r2SCAN+rVV10 gives R32 Ni3Se2(10-11) on Imma Zn2SnO4(001) [spinel (100)] (remark: this method failed a lab check: work of separation) a work of separation of 1.02 J/m².
r2SCAN+rVV10 predicts that Fd-3m Ge(100) on Fm-3m MgO(100) has a work of separation of 0.866 J/m², a shortest distance across of 2.30 Å and an interface dipole of 1.79 eV.
r2SCAN+rVV10 gives Ca4As2O(101) (I4/mmm) grown on Mg3Sb2(10-11) (P-3m1) a work of separation of 1.50 J/m², a shortest distance across of 2.06 Å and an interface dipole of -1.77 eV.
r2SCAN+rVV10 gives Al(100) (Fm-3m) grown on W(100) (Pm-3n) a work of separation of 4.44 J/m², a shortest distance across of 2.46 Å and a contact potential of -0.12 eV.
r2SCAN+rVV10 gives La2SiO5(10-1) (P2_1/c) grown on Nd2O2Se(01-11) (P-3m1) a work of separation of 0.92 J/m², a shortest distance across of 2.39 Å and an interface dipole of -0.28 eV.
r2SCAN+rVV10 gives Fm-3m K2Te(110) on Ama2 Sr2SnS4(010) a work of separation of 0.552 J/m², a shortest distance across of 3.06 Å and an interface dipole of -0.272 eV.
r2SCAN+rVV10 predicts that SiC(110) (F-43m) grown on CuGaS2(110) (I-42d) has a work of separation of 1.59 J/m², a shortest distance across of 1.86 Å and an interface dipole of 0.23 eV.
r2SCAN+rVV10 predicts that AlGaN2(100) (Pmc2_1) [wurtzite (11-20)] grown on Ga2AsP(100) (P-4m2) [zincblende (110)] has a work of separation of 1.37 J/m², a shortest distance across of 1.79 Å and an interface dipole of -0.27 eV.
r2SCAN+rVV10 predicts that CaF2(110) (Fm-3m) grown on LuNiSb(110) (F-43m) has a work of separation of 0.819 J/m², a shortest distance across of 2.16 Å and an interface dipole of -2.69 eV.
r2SCAN+rVV10 gives Li(110) (Im-3m) grown on MgAu(110) (Pm-3m) a work of separation of 1.63 J/m², a shortest distance across of 2.53 Å and a contact potential of -0.904 eV.
r2SCAN+rVV10 gives Mg(0001) (P6_3/mmc) grown on FeAl6(111) (Cmcm), coincidence cell 2 a work of separation of 1.46 J/m², a shortest distance across of 2.68 Å and a contact potential of -0.514 eV.
r2SCAN+rVV10 gives TaC(100) (Fm-3m) grown on BaPd(010) (Cmcm) a work of separation of 0.92 J/m², a shortest distance across of 3.03 Å and a contact potential of 1.42 eV.
r2SCAN+rVV10 predicts that TiN(100) (Fm-3m) grown on TiRu(110) (Pm-3m), coincidence cell 2 has a work of separation of 2.89 J/m², a shortest distance across of 2.25 Å and a contact potential of -1.73 eV.
r2SCAN+rVV10 gives TaBO4(100) (I4_1/amd) grown on Ba4Ta2O9(0001) (P6_3/m) a work of separation of 0.27 J/m², a shortest distance across of 2.88 Å and an interface dipole of 0.87 eV.
r2SCAN+rVV10 gives ZrC(100) (Fm-3m) grown on BaMg2Sb2(0001) (P-3m1), coincidence cell 2 (remark: this method failed a lab check: work of separation) a work of separation of 1.15 J/m².
r2SCAN+rVV10 predicts that AgTaF6(001) (P4_2/mcm) grown on ZrO2(001) (P4_2/nmc) has a work of separation of 1.24 J/m², a shortest distance across of 2.07 Å and an interface dipole of -0.482 eV.